First-principles data

Crystal & Symmetry & Case & Theory & Cubic anharmonic force as a percentage of the harmonic force at classical thermal displacements & Four-phonon scattering as a percentage of all scattering of heat-carrying phonons & Percentage of κ$_{lat}$ carried by phonon coherences \\
\hline
TiSi2O6 & C2/c & at 600 K & r²SCAN & 18 & 19 & 15 \\